{"formula": "ScInZr2C4", "sg": "Cmmm, orthorhombic", "xc": "MACE-MPA-0 (machine-learned potential)", "volume of the unit cell (Z = 2) [Å³]": 213.3}
{"formula": "LaYInGa", "sg": "P4mm, tetragonal", "xc": "r²SCAN", "volume of the unit cell [Å³]": 106.7, "number of atoms in the cell": 4}
{"formula": "Sn2Ge3C7", "sg": "P3m1", "xc": "SevenNet-0 (machine-learned potential)", "remark": "doubtful: it relaxed to a cell whose proportions differ from the given one's by over 8%", "volume of the unit cell [Å³]": 150.4, "number of formula units Z": 1}
{"formula": "SbCl3", "sg": "P-31m", "xc": "r2SCAN+rVV10", "volume of the unit cell (Z = 2) [Å³]": 234.1}
{"formula": "Cs4AgBr3", "sg": "Cmmm", "xc": "GGA-PBEsol", "volume of the unit cell [Å³]": 759.4, "number of atoms in the cell": 16}
{"formula": "Ca2Ni4PtAs3", "sg": "P-4m2, tetragonal", "xc": "r²SCAN", "volume of the unit cell [Å³]": 161.5, "number of atoms in the cell": 10, "volume per atom [Å³]": 16.15}
{"formula": "ordered Hf0.25Zr1.75N", "sg": "P3m1, trigonal", "xc": "GGA-PBEsol", "volume of the unit cell (12 atoms) [Å³]": 190.4}
{"formula": "InGa3Al4P8", "sg": "R3m, rhombohedral", "xc": "MACE-MPA-0 (machine-learned potential)", "volume of the unit cell (hexagonal axes) [Å³]": 1031, "number of formula units Z": 3, "volume per atom [Å³]": 21.49}
{"formula": "Mg3SnTe4", "sg": "P4/mmm", "xc": "r²SCAN", "volume of the unit cell (8 atoms) [Å³]": 224.1}
{"formula": "ordered Sr2Hf0.5Ti0.5NbO6", "sg": "I4/mmm, tetragonal", "xc": "MACE-MPA-0 (machine-learned potential)", "volume of the unit cell (40 atoms) [Å³]": 536.8}
{"formula": "CeCdPO", "sg": "R-3m", "xc": "GGA-PBEsol", "volume of the unit cell (hexagonal axes) [Å³]": 450.8, "number of atoms in the cell": 24}
{"formula": "BiCu15CdZn8Ge7S32", "sg": "P-4, tetragonal", "xc": "r²SCAN", "volume of the unit cell (64 atoms) [Å³]": 1222, "volume per atom [Å³]": 19.10}